{"formula": "Y3AgSiS7", "sg": "P63, no. 173", "xc": "r2SCAN+SOC", "Eg (r2SCAN+SOC) [eV]": 2.20}
{"formula": "B2S", "sg": "P-3m1", "case": "(0001) surface", "xc": "r2SCAN", "surface energy γ [J/m2]": 0.39}